ordered Zr0.5Ti0.5O2 (space group P21) by MACE-MPA-0 (machine-learned potential) => unit cell volume 133.5 Å³, number of atoms in the cell 12, volume per atom 11.12 Å³
Fe-Zn-Ga compound Fe2ZnGa5 (space group Pnnm) by DFT (r2SCAN) => volume of the conventional unit cell (Z = 2) 251.0 Å³